{"formula": "H₃CO–Si–Si–Br dimer under +1% strain", "xc": "VASP (PBE, half hole)", "Si 2p binding energy shift of the left atom [eV]": 0.77}